{"compound": "V6AuGe", "space_group": "Pm-3", "method": "r2SCAN", "reflectance (450 nm) [%]": 58, "reflectance (550 nm) [%]": 60, "reflectance (633 nm) [%]": 60, "reflectance (650 nm) [%]": 59}
{"compound": "TbH3", "space_group": "Fm-3m", "method": "r2SCAN", "reflectance (450 nm) [%]": 39, "reflectance (550 nm) [%]": 39, "reflectance (633 nm) [%]": 42, "reflectance (650 nm) [%]": 42}
{"compound": "In4Pd2LaCa", "space_group": "No. 38", "method": "r2SCAN", "reflectance (450 nm) [%]": 55, "reflectance (550 nm) [%]": 55, "reflectance (633 nm) [%]": 53, "reflectance (650 nm) [%]": 53}
{"compound": "TiHfN", "space_group": "No. 12", "method": "r2SCAN", "reflectance (450 nm) [%]": 42, "reflectance (550 nm) [%]": 44, "reflectance (633 nm) [%]": 47, "reflectance (650 nm) [%]": 47}
{"compound": "Sc3P2Se", "space_group": "No. 164", "method": "r2SCAN", "reflectance (450 nm) [%]": 34, "reflectance (550 nm) [%]": 31, "reflectance (633 nm) [%]": 31, "reflectance (650 nm) [%]": 30}
{"compound": "Zn2Ru2SrB", "space_group": "No. 123", "method": "r2SCAN", "reflectance (450 nm) [%]": 43, "reflectance (550 nm) [%]": 38, "reflectance (633 nm) [%]": 36, "reflectance (650 nm) [%]": 37}
{"compound": "Zn2Pd3", "space_group": "No. 123", "method": "r2SCAN", "reflectance (450 nm) [%]": 52, "reflectance (550 nm) [%]": 58, "reflectance (633 nm) [%]": 62, "reflectance (650 nm) [%]": 63}
{"compound": "BiPd12Hf3", "space_group": "No. 123", "method": "r2SCAN", "reflectance (450 nm) [%]": 62, "reflectance (550 nm) [%]": 59, "reflectance (633 nm) [%]": 56, "reflectance (650 nm) [%]": 56}
{"compound": "La8Ge3SbTe4", "space_group": "No. 166", "method": "r2SCAN+rVV10", "reflectance (450 nm) [%]": 34, "reflectance (550 nm) [%]": 33, "reflectance (633 nm) [%]": 31, "reflectance (650 nm) [%]": 31}
{"compound": "Ga2Pt4MgLa", "space_group": "No. 166", "method": "r2SCAN", "reflectance (450 nm) [%]": 51, "reflectance (550 nm) [%]": 64, "reflectance (633 nm) [%]": 69, "reflectance (650 nm) [%]": 69}
{"compound": "Pd5Y2Ge2", "space_group": "No. 123", "method": "r2SCAN", "reflectance (450 nm) [%]": 52, "reflectance (550 nm) [%]": 58, "reflectance (633 nm) [%]": 66, "reflectance (650 nm) [%]": 65}
{"compound": "Cu3Ba2Si5", "space_group": "No. 72", "method": "r2SCAN", "reflectance (450 nm) [%]": 49, "reflectance (550 nm) [%]": 51, "reflectance (633 nm) [%]": 50, "reflectance (650 nm) [%]": 50}